First-principles data

Ti12In2TlSn in P-6m2, #187 | r²SCAN | unit cell volume 287.5 Å³ | number of atoms in the cell 16
1T-stannic selenide | optB88-vdW | unit cell volume (3 atoms) 80.35 Å³
La4NiN in C2/m, #12 | r²SCAN | unit cell volume 634.1 Å³ | number of formula units Z 4 | volume per atom 26.42 Å³
Bi3SbTe6 in R3m, #160 | rev-vdW-DF2 | unit cell volume (hexagonal axes) 1026 Å³ | number of atoms in the cell 30
Sr2TaO3N in Cmcm, #63 | r2SCANh | unit cell volume 410.8 Å³ | number of atoms in the cell 28
tetragonal PbTiO3 in P4mm | LDA | unit cell volume (5 atoms) 60.62 Å³
CuGa3P2Se2 in P-4m2, #115 | LDA | unit cell volume 164.1 Å³ | number of atoms in the cell 8
LuRuRhSn in F-43m, #216 | r²SCAN | unit cell volume 274.2 Å³ | number of formula units Z 4
Al4P2AsSb in P3m1 | GGA-PBEsol | unit cell volume 184.8 Å³ | number of atoms in the cell 8
TiRu3Al5 in Imm2, #44 | SevenNet-l3i5 (machine-learned potential) | unit cell volume (18 atoms) 307.9 Å³ | volume per atom 17.10 Å³
K2CeI5Br in Cm, #8 | r²SCAN | unit cell volume 793.3 Å³ | number of atoms in the cell 18 | volume per atom 44.07 Å³
HfSnS4 in P-3m1, #164 | r2SCAN+D3(BJ) | unit cell volume 135.4 Å³ | number of atoms in the cell 6
B2NAs in P-6m2 | rev-vdW-DF2 | unit cell volume 53.70 Å³ | number of formula units Z 1
Mg3Y16Ni4Al in R3m, #160 | GGA-PBE | unit cell volume (hexagonal axes, 72 atoms) 1884 Å³
MnNi2Ge2 in Cmcm, #63 | PET-OMat-S (machine-learned potential) | unit cell volume 281.7 Å³ | number of atoms in the cell 20
Li2Ta2O3F6 in P3121, #152 | r²SCAN | unit cell volume (39 atoms) 569.8 Å³